Simulation summary

r2SCAN shifted to the HSE06 gap predicts that Ca5In2P6 (Pbam, #55) has a zero-frequency electronic refractive index of 2.97, an electronic part of the relative permittivity (ε_el) of 8.80, a refractive index at 589 nm of 3.57, a birefringence in the long-wavelength limit of 0.223, a birefringence (λ = 589 nm) of 0.660 and a direct absorption edge (α = 1 μm⁻¹) of 1.83 eV.
r2SCAN+rVV10 gives Na3BaSr2Sb3 (Amm2, #38) a bandgap pressure coefficient α_P of -29.4 meV/GPa, a computed ∂E_g/∂(ln V) of 0.92 eV, a computed dE_g^dir/d ln V of 0.92 eV and a bulk modulus B of 31.3 GPa.
r²SCAN predicts that NbV6Mo5 (Cmmm, #65) has a V_zz at the Nb nucleus of -0.94 ×10²¹ V/m², an electric field gradient asymmetry η at the niobium nucleus of 0.24, a size of the Nb NMR quadrupolar coupling C_Q of 7.31 MHz and a position of the highest-frequency peak in the niobium NQR spectrum of 1.21 MHz.
r²SCAN gives Sc4CNS2 (P2/m, #10) an optical reflectivity R at 450 nm of 31 %, an optical reflectivity R at 550 nm of 31 %, an optical reflectivity R at 633 nm of 25 % and an optical reflectivity R at 650 nm of 23 %.
DFT-LDA gives Mn5Sn (Cmmm, #65) a N(E) within ~0.2 eV of E_F of 1.036 states/eV per atom, a DOS spin polarization near E_F of 1.03 % and a maximum site-projected spin moment of 2.862 μ_B.
r²SCAN gives Hf2TiPd4As4 (Pm, #6) a formation energy per atom of -0.82 eV/atom.
r²SCAN gives La3Tl (Pm-3m) a nearest-neighbour La–La distance of 3.59 Å and a minimum La–Tl interatomic distance of 3.59 Å.
MACE-MPA-0 (machine-learned potential) predicts that PtSi2 (Fm-3m, #225) has a formation energy per atom of -0.40 eV/atom.